tungsten titanium oxide (WTiO4) in P2/c, no. 13
functional: MACE-MPA-0 (machine-learned potential)
remark: doubtful: it relaxed to a cell whose proportions differ from the given one's by over 8%
unit-cell volume (12 atoms): 136.5 Å³

strontium gold silicide (SrAuSi3) in I4mm, no. 107
functional: r2SCAN meta-GGA
unit-cell volume: 193.9 Å³
number of atoms in the cell: 10

TiCu2Ag6 intermetallic in Immm, no. 71
functional: EAM (force field)
unit-cell volume: 292.1 Å³
number of atoms in the cell: 18

Ca3NP in P63/mmc
functional: PET-MAD-S 1.6 (machine-learned potential)
unit-cell volume: 211.6 Å³
number of formula units Z: 2